Computed values

With r2SCAN, we obtain for B2PdRh2 (space group Cc) an energy above the convex hull of 79 meV/atom, a crystal binding energy relative to isolated atoms of 5.78 eV atom⁻¹, a DOS at EF of 0.30 per eV per atom, a bare Sommerfeld coefficient of 3.55 mJ/(mol K²) and a mass density of 9.77 g/cm3.

With r2SCAN, we obtain for MoNi4Pd2 (space group P1) an energy above the convex hull of 87 meV/atom, a crystal binding energy relative to isolated atoms of 4.60 eV atom⁻¹, a DOS at EF of 0.94 per eV per atom, a bare Sommerfeld coefficient of 15.54 mJ/(mol K²) and a mass density of 10.36 g/cm3.

With r2SCAN, we obtain for GaRh2Se4 (space group Fd-3m) an energy above the convex hull of 48 meV/atom, a crystal binding energy relative to isolated atoms of 3.94 eV atom⁻¹, a DOS at EF of 0.18 per eV per atom, a bare Sommerfeld coefficient of 3.01 mJ/(mol K²) and a mass density of 6.60 g/cm3.

With r²SCAN+rVV10, we obtain for Cm2AsSe (space group R-3m) an energy above the convex hull of 0.0 meV/atom, a crystal binding energy relative to isolated atoms of 5.34 eV atom⁻¹, a DOS at EF of 0.41 per eV per atom, a bare Sommerfeld coefficient of 1.17 ×10⁻⁴ k_B/K per atom, a mass density of 10.59 g/cm3 and a net magnetic moment of 0.00 μB per formula unit.

With r2SCAN, we obtain for N3O2Ti8 (space group C2/m) an energy above the convex hull of 73 meV/atom, a crystal binding energy relative to isolated atoms of 6.22 eV atom⁻¹, a DOS at EF of 0.57 per eV per atom, a bare Sommerfeld coefficient of 17.6 mJ/(mol K²) and a mass density of 5.10 g/cm3.

Calculations on Am2Pd2Zn (space group Immm) with r2SCAN yield an energy above the convex hull of 0.0 meV/atom, a crystal binding energy relative to isolated atoms of 3.49 eV atom⁻¹, a DOS at EF of 0.62 per eV per atom, a bare Sommerfeld coefficient of 7.35 mJ/(mol K²), a mass density of 11.6 g/cm3 and a DFT+SOC formation energy of -0.651 eV atom⁻¹.

Calculations on Co2Mg3Ti (space group Fd-3m) with r2SCAN yield an energy above the convex hull of 93 meV/atom, a crystal binding energy relative to isolated atoms of 3.26 eV atom⁻¹, a DOS at EF of 0.51 per eV per atom, a bare Sommerfeld coefficient of 7.26 mJ/(mol K²) and a mass density of 4.09 g/cm3.

With r2SCAN, we obtain for Ga2MgRuSr (space group P4/mmm) an energy above the convex hull of 30 meV/atom, a crystal binding energy relative to isolated atoms of 3.47 eV atom⁻¹, a DOS at EF of 0.28 per eV per atom, a bare Sommerfeld coefficient of 3.25 mJ/(mol K²) and a mass density of 5.13 g/cm3.

With r²SCAN+rVV10, we obtain for AmCs2S3 (space group C2/m) an energy above the convex hull of 117 meV/atom, a crystal binding energy relative to isolated atoms of 3.76 eV atom⁻¹, a DOS at EF of 0.38 per eV per atom, a bare Sommerfeld coefficient of 5.40 mJ/(mol K²), a mass density of 5.17 g/cm3 and a DFT+SOC formation energy of -1.567 eV atom⁻¹.

With r2SCAN, we obtain for NbVW6 (space group P4/mmm) an energy above the convex hull of 12 meV/atom, a crystal binding energy relative to isolated atoms of 7.43 eV atom⁻¹, a DOS at EF of 0.39 per eV per atom, a bare Sommerfeld coefficient of 7.28 mJ/(mol K²), a mass density of 16.4 g/cm3 and a DFT+SOC formation energy of -0.055 eV atom⁻¹.

With r2SCAN, we obtain for Be3Co (space group I4/mmm) an energy above the convex hull of 0.0 meV/atom, a crystal binding energy relative to isolated atoms of 4.25 eV atom⁻¹, a DOS at EF of 0.10 per eV per atom, a bare Sommerfeld coefficient of 0.88 mJ/(mol K²) and a mass density of 4.29 g/cm3.

Calculations on CeKPdSe3 (space group P2_1/m) with r²SCAN+rVV10 yield an energy above the convex hull of 100 meV/atom, a crystal binding energy relative to isolated atoms of 4.35 eV atom⁻¹, a DOS at EF of 0.26 per eV per atom, a bare Sommerfeld coefficient of 3.72 mJ/(mol K²) and a mass density of 5.18 g/cm3.